| crystal | space group | theory | result |
|---|---|---|---|
| ordered Ga0.5Al0.5Se0.5S0.5 | P3m1, trigonal | r2SCAN and r2SCAN+rVV10 | highest linear electro-optical (Pockels) coefficient 1.57 pm/V; (n³r)_max 21.1 pm/V; maximum n³r/ε with ε along the applied field 3.14 pm/V |
| CdZnTeSe | R3m | r2SCAN and r2SCAN+rVV10 | highest linear electro-optical (Pockels) coefficient 5.04 pm/V; (n³r)_max 95.7 pm/V; maximum n³r/ε with ε along the applied field 9.47 pm/V |
| ordered Mg0.75Cd0.25Se | P-43m, cubic | r2SCAN and r2SCAN+rVV10 | highest linear electro-optical (Pockels) coefficient 1.50 pm/V; (n³r)_max 15.3 pm/V; maximum n³r/ε with ε along the applied field 2.10 pm/V; index of refraction (n) 2.166 |
| YZrF7 | P21 | r2SCAN | highest linear electro-optical (Pockels) coefficient 0.60 pm/V; (n³r)_max 2.00 pm/V; maximum n³r/ε with ε along the applied field 0.25 pm/V |